When rhombohedral Sn3Pt15Ti2 (R-3m) is calculated with linear response in PBEsol, the electron-phonon mass enhancement parameter λ is 0.16.